Computed values

With optB88-vdW, we obtain for SnWTe₃Se (C2/m, monoclinic) a cell volume (Z = 4) of 783.7 Å³ and a volume per atom of 32.66 Å³.